crystal; space group; case; method; remark; result
AlTaO4; #12; chlorine dopant on an oxygen site (ClO), 4i, frac. coords. 0.14 0 0.03, growth conditions minimizing the defect's E_form; r²SCAN with HSE06 band edges; further charges may be stable; "defect formation energy ΔHD,q (q = +1, EF = EV) -2.14 eV; defect formation energy ΔHD,q (q = 0, EF = EV) 2.65 eV; defect formation energy ΔHD,q (q = -1, EF = EV) 9.03 eV"
Ca2PtAu; #38; +2.4% strain applied along the [100] axis; DFT (r2SCAN); doubtful; strain energy per atom 2.289 meV per atom
BaBiRuO6; #149; -; DFT (r2SCAN); -; "average vibrational frequency of the barium atoms 87 cm-1; average vibrational frequency of the bismuth atoms 143 cm-1; average vibrational frequency of the ruthenium atoms 255 cm-1; average vibrational frequency of the oxygen atoms 405 cm-1"
TiFe4Zn; F-43m; -0.8% biaxial strain in the (110) plane; DFT (r2SCAN); doubtful; "density of electronic states g(E) within roughly 0.2 eV on either side of the Fermi level 0.573 states/eV per atom; spin polarisation in the vicinity of the Fermi level -22.07 %; maximum local spin moment 2.047 Bohr magnetons"
SrSnO3; #74; -; DFT (r2SCAN); -; "conduction-band density-of-states effective mass 0.34 m0; electron effective density of states (Nc) at 300 K 4.9e+18 cm^-3; CB1–CB2 separation 3.79 eV; hole effective mass mp* 1.8 m0; mh* (DOS) 4.8 m0; effective density of states in the valence band at 300 K 2.6e+20 cm^-3"
In5Ga2Sb3As4; #160; -; DFT (r2SCAN); without LO-TO splitting; maximum zone-center phonon frequency (no LO-TO splitting) 246 cm-1
Nb in contact with AlGaSb2(001); -; -; DFT (r2SCAN); -; areal energy density of the interface 0.46 J m⁻²
Sr3Pt4Ga7; #12; -; DFT (r2SCAN); -; bulk resistivity times mean free path along the axis where the product is largest 39.4 ×10⁻¹⁶ Ω m²
Sm(NH2SO3)3·H2O; #2; -; r²SCAN+rVV10; 4f levels left out; "E_exfol 25.2 meV Å⁻²; exfoliation energy E_exf 31 meV per atom; monolayer ionization energy 7.19 eV; depth of the monolayer conduction band minimum below the vacuum level 1.41 eV; vertical distance between the top and bottom atoms of a layer 7.59 Å"
ZnGa4; Fmmm; -; DFT (r2SCAN); -; "CIELAB lightness L* 96; redness (a*) 1; CIE 1976 b* coordinate -1; CIELAB chroma 2"
bodieite (Bi2(SO4)(TeO3)2); -; oxygen-site vacancy (VO), crystallographic site 8f, atomic coordinates (0.08, 0.01, 0.3); DD-RSH-CAM; "further charges may be stable; From another starting structure this defect rearranged the whole cell, so a lower form exists, its energies are upper limits, and its levels may be wrong"; "(2+/+) level relative to the valence band maximum 3.18 eV; (2+/+) level's depth below the conduction band minimum 2.93 eV; (+/0) level relative to the valence band maximum 3.21 eV; (+/0) level's depth below the conduction band minimum 2.90 eV"
Ag3MnSc3S8; #166; -; DFT (r2SCAN); -; conduction-band effective mass 1.00 m0